Calculated properties

vdW-DF2 gives Au₅GeSb in P4/mmm a unit cell volume of 161.6 Å³, a number of formula units Z of 1 and a volume per atom of 23.08 Å³.
r2SCAN gives Ca₂SnSe₄ in Fd3̄m a unit cell volume (Z = 8) of 1620 Å³.
r²SCAN+rVV10 gives Au₂WSiTe₅ in P1̄ a unit cell volume (72 atoms) of 1972 Å³.
r2SCAN predicts that Ca₂AuAs in Fm3̄m has a unit cell volume (Z = 4) of 377.0 Å³.